Calculated properties

tetragonal CuMnYP2 (space group I-4m2)
functional: PBEsol+SOC
remark: not the ground state
net moment: 0.34 μB/atom

orthorhombic Ca3N2 (space group Pbcn)
functional: r2SCAN shifted to the HSE06 gap
refractive index at long wavelengths: 2.35
electronic permittivity: 5.54
refractive index at 589 nm: 2.57
birefringence at long wavelengths: 0.035
birefringence at 589 nm: 0.071
onset of direct absorption at 1 per μm: 2.43 eV

monoclinic Ga2InSr2 (space group C2/m)
functional: DFT-r2SCAN
unscreened plasma energy of free electrons: 2.63 eV
least unscreened plasma energy over polarisations: 1.88 eV
lowest plasmon: 11.27 eV
sunlight absorbed by an opaque piece: 46 %
daylight through a 10 nm film: 21 %
width of hyperbolic range: 0.00 eV

Ti5GaSb2 (space group I4/mcm)
functional: PBEsol+DMFT at 600 K with a fixed double counting, paramagnetic
paramagnet's gap by DMFT: 0.0 eV
mass enhancement by DMFT: 1.25
electronic heat capacity coefficient γ by DMFT, per formula unit: 16.2 mJ/(mol K²)
largest instantaneous local moment along one axis by DMFT: 1.68 μB
paramagnet's largest lasting local moment along one axis by DMFT: 0.21 μB

(11-1) monoclinic Sr5Ge2N6 surface (space group C2/c)
functional: DFT-r2SCAN
surface energy: 0.86 J/m2

alpha-Dy
functional: DFT-r2SCAN
interband ε2 (0.5 eV): 28
interband ε2 (0.75 eV): 25
interband ε2 (1 eV): 27
interband ε2 (1.25 eV): 25
interband ε2 (1.5 eV): 24
interband ε2 (2 eV): 20

C12H20Cl2N2OPt (space group P-1)
functional: r2SCAN+rVV10
electron mass (at 2° from a): 1.8 m_e
electron mass (at 22° from [011]): 49 m_e

orthorhombic Cu3Ba2NaO6 (space group Fmmm)
functional: DFT-r2SCAN
gap slope with pressure: -3.9 meV/GPa
calculated gap slope with log volume: 0.32 eV
calculated least direct gap slope with log volume: 0.29 eV
log moment slope with log volume: 0.12
hydrostatic bulk modulus: 81.0 GPa

Fm-3m ThGe(100) on I41/amd ZrSiO4(110)
functional: r2SCAN+rVV10
remark: this method failed a lab check: work of separation
work of separation: 1.04 J/m²

tetragonal CdSiN2 (space group I-42d), under 20 GPa
functional: r2SCAN+D3(BJ)-ATM
volume: 10.7 Å³/atom

La4Pd12As (space group Im-3m)
functional: DFT-r2SCAN
volume: 18.8 Å³/atom

LiYIn2Cl6 (space group P21/c)
functional: r2SCAN+rVV10
energy above hull: 20 meV/atom
cohesive energy: 3.82 eV/atom
density: 3.43 g/cm³

orthorhombic Pd3Y2Ge4 (space group Cmce)
functional: DFT-r2SCAN
field gradient Vzz (Y): -4.20 ×10²¹ V/m²
field gradient's asymmetry (Y): 0.68

CuMg2GaS4 (space group I-42m), holes
functional: HSE06+SOC
Seebeck coefficient at 300 K (doping 1e+18 per cm³): 641 μV/K
Seebeck coefficient at 300 K (doping 1e+19 per cm³): 444 μV/K
Seebeck coefficient at 300 K (doping 1e+20 per cm³): 264 μV/K
Seebeck coefficient at 300 K (doping 1e+21 per cm³): 130 μV/K

tetragonal Mg7Y (space group I4/mmm)
functional: DFT-r2SCAN
colour CIELAB (L*): 89
colour CIELAB (a*): 1
colour CIELAB (b*): 0.00
colour CIELAB (C*): 1

(10-10) hexagonal Ni3Ta2Ge surface (space group P63/mmc), 8.4 Å thin film
functional: SevenNet-l3i5 (machine-learned potential)
surface energy: 2.04 J/m2